Q: What does DFT-LDA give for NbCoB in P-62m (remark: doubtful)?
A: The unit cell volume (Z = 3) is 94.44 Å³ and the volume per atom is 10.49 Å³.

Q: What does DFT (PBEsol) give for Hf6Ag5Au in Cmm2, #35?
A: The unit cell volume is 451.8 Å³, the number of atoms in the cell is 24 and the volume per atom is 18.82 Å³.